| formula | symmetry | method | unit-cell volume (7 atoms) [Å³] |
|---|---|---|---|
| CdIn2Se4 | P2/m | r2SCAN+rVV10 | 174.2 |